r2SCAN meta-GGA gives SmF3 in Pnma (at 600 K) a median MFP of heat-carrying phonons of 9.1 nm, a median vg (heat carriers) of 2.7 km/s and a median lifetime of heat-carrying phonons of 3.0 ps.
r²SCAN+rVV10 predicts that C6H6AgClO4 in Cmcm (remark: without LO-TO splitting) has an ω_max(Γ) of 3200 cm^-1.
HSE06 + spin-orbit coupling gives electrons in Mg4P6N12S in I-43m a maximum power factor divided by relaxation time at 900 K with a Seebeck coefficient magnitude of at least 100 μV/K of 13 ×10¹⁰ W/(m K² s).
DFT (PBEsol) gives neutral Vac(Si) in Zr2WSi2 (zirconium tungsten silicide) in P4/mbm (30-site supercell, all Δμ = 0 relative to the elemental phases) an energy of formation of 3.67 eV.